Crystal, Space group, Theory, Remark, Energy relative to the ordered P312 structure [meV/atom]
trigonal AcMnTeO6, "P-31c, trigonal", LAK, doubtful: it includes the strain energy of another functional's geometry, -0.531